Simulation summary

| Crystal | Symmetry | Theory | Principal component of the electric field gradient at the barium site [×10²¹ V/m²] | EFG asymmetry (Ba) | Magnitude of the Ba quadrupole coupling constant [MHz] | Highest Ba NQR frequency [MHz] | Principal component of the electric field gradient at the vanadium site [×10²¹ V/m²] | EFG asymmetry (V) |
|---|---|---|---|---|---|---|---|---|
| BaVTeO6 | P-31c | r2SCAN | -7.40 | 0.02 | 42.2 | 21.1 | -10.6 | 0.10 |